Zr$_6$FeAl$_2$ (space group P$\bar{6}$2m) | r2SCAN meta-GGA | ⟨μ$_{spin}$(Fe)⟩ within atomic spheres 1.46 μ_B
Fe$_2$Ni$_5$ (space group C2/c) | r²SCAN with spin–orbit coupling | total spin magnetisation (μ₀M_spin) 1.45 T